Calculated properties

orthorhombic CuAu14Sb [Amm2, no. 38]
functional: r²SCAN
Fermi-level density of states g(EF) in the presence of SOC: 0.36 per eV per atom

triclinic FrPt(SO4)2 [P-1, no. 2]
functional: r2SCAN shifted to the HSE06 gap
n(589 nm) at 51° from the b axis: 1.86
refractive index at 589 nm in a direction 30° from the a axis: 2.66
principal refractive index at 589 nm (axis inclined 15° to c): 2.39

CdHgZn2Se4 [P-42m], on the lattice of CdHgZn2S4
functional: Stillinger-Weber (force field)
minimum optical phonon frequency ω_min at the Γ point (imaginary modes negative): 72.33 cm-1

L12 PtCu3
functional: EAM (force field)
V/N: 11.8 Å^3/atom